Simulation summary

tetragonal ScTiCu₄ZnAl [P4/mmm] by r²SCAN → energy above the ground-state hull 2 meV/atom, cohesive energy per atom 3.99 eV per atom, N(E_F) 0.35 per eV per atom, Sommerfeld constant without mass enhancement 6.56 mJ/(mol K²), volumetric mass density 6.59 g cm⁻³